BaSb2O6 (P-31m), (0001) surface by band alignment in G0W0 (on r²SCAN's bands) (remark: about 2.8 eV more on a face of like energy) -> ionisation energy of the most stable surface (G₀W₀) 6.34 eV, E_vac − E_CBM (G0W0, most stable face) 0.62 eV
Ba2Sr2O(O2)3(0 0 1) (Pmma, orthorhombic) by band alignment in G0W0 (on r²SCAN's bands) -> ionisation energy of the most stable surface (G₀W₀) 4.83 eV, surface EA (G0W0) -0.59 eV